{"formula": "TaV3Rh4", "sg": "I4/mmm", "xc": "DFT-r2SCAN", "conventional cell volume [Å³]": 224.0, "number of atoms in the cell": 16}
{"formula": "CoGe", "sg": "Pnma", "xc": "DFT-PBE", "conventional cell volume (Z = 4) [Å³]": 107.4}